First-principles data

With PET-OMat-S (machine-learned potential), we obtain for Au₂Zn₃Cu₃ (Pmmm) (SL with (m, n) = (1, 1)) a bulk modulus of 119 GPa.
Calculations on β-RhBi₂ with r2SCAN+D4 yield a bulk modulus of 47 GPa.